Computed values

YbCs$_{2}$Cl$_{4}$ (I4/mmm); r2SCAN+rVV10; G-modulus: 9.3 GPa; Young's modulus: 24.6 GPa; ν: 0.32; density: 3.97 g/cm³; bulk modulus (K): 22.4 GPa; universal anisotropy index A^U: 3.5
Ru$_{5}$Nb$_{3}$B$_{2}$ (P4/mbm), mobile holes (h⁺); r2SCAN + SOC (remark: The undoped crystal's own electrons and holes change the coefficient by 10 μV/K or more up to 10²¹ per cm³ at 300 K, up to 10²¹ at 600 K and up to 10²¹ at 900 K, and the second set's often at heavier doping and lower temperature too. Those values hang on the overlap, and on giving electrons and holes the same relaxation time. r2SCAN can close a real gap); peak τ-scaled power factor σS²/τ at room temperature: 0.75 ×10¹⁰ W/(m K² s); peak τ-scaled power factor σS²/τ at 600 K: 0.96 ×10¹⁰ W/(m K² s); peak τ-scaled power factor σS²/τ at 900 K: 0.58 ×10¹⁰ W/(m K² s)
AlGa$_{5}$AsSb$_{5}$ (P3m1), In at the Ga position ($\mathrm{In_{Ga}}$) (site 2 of 5), 1 in 15; SevenNet-0 (machine-learned potential); energy of substitution: 0.14 eV
FeNi3Pt (P-1); r2SCAN; ΔE$_{f}$: -0.13 eV per atom
SrLiK$_{2}$Cl$_{5}$ (Cmc2$_{1}$); r2SCAN+rVV10; electron occupation of the 3p subshell per potassium atom: 6.0; K 3p-band center vs. VBM (occupied states): -11.16 eV; electron occupation of the 3p subshell per chlorine atom: 5.8; Cl 3p-band center vs. VBM (occupied states): -1.11 eV
IrNi$_{3}$Te$_{8}$ (C2/m); r2SCAN+rVV10; small-sphere absorption in water over the 400–700 nm range: 19 μm²/μm³; small-sphere absorption in water over the 700–1350 nm range: 4.6 μm²/μm³
InAuTe$_{2}$ (Pccm), 2D form, 4 layers; HSE06+D3; cleaving energy: 0.26 J/m^2
Y2Rh3Ir3B4 (P2/m); r2SCAN; interband ε$_{2}$ at 0.5 eV: 53; interband ε$_{2}$ at 0.75 eV: 38; interband ε$_{2}$ at 1 eV: 22; interband ε$_{2}$ at 1.25 eV: 20; interband ε$_{2}$ at 1.5 eV: 22; interband ε$_{2}$ at 2 eV: 18
Nb3CoB7 (Cmcm); r2SCAN; color coordinate L*: 82; redness (a*): -1; b* (CIELAB color): 8; C* value in CIELAB color space: 8
delta-Y2S3 (P21/m), (10-2) surface, ending in S over S and 2 S, from the bulk band edges; r2SCAN; valence band maximum below the vacuum level: 6.46 eV
Ba2Pt6GaAl (R-3m); r2SCAN; electron occupation of the 5p subshell per barium atom: 6.0; mean energy of the filled barium 5p states measured from the Fermi level: -13.51 eV; electron occupation of the 5d subshell per platinum atom: 9.2; mean energy of the filled platinum 5d states measured from the Fermi level: -2.97 eV; electron occupation of the 4s subshell per gallium atom: 1.2; mean energy of the filled gallium 4s states measured from the Fermi level: -7.39 eV
In$_{3}$PO$_{4}$ (P6$_{3}$), native O interstitial ($\mathrm{O_{i}}$); r2SCAN with HSE06 band edges (remark: further charges may be stable); acceptor ionization energy (0/−1): 0.53 eV; transition level ε(0/−1) measured down from the CBM: 0.65 eV; transition level ε(−1/−2) measured from the VBM: 0.59 eV; transition level ε(−1/−2) measured down from the CBM: 0.60 eV